Simulation summary

DFT (r2SCAN) gives Ga3Al4P7 (#119) a cell volume V (Z = 2) of 572.1 Å³ and a volume per atom of 20.43 Å³. DFT (LDA) gives In2NP (Pmn21) a unit cell volume of 153.9 Å³ and a number of atoms in the cell of 8.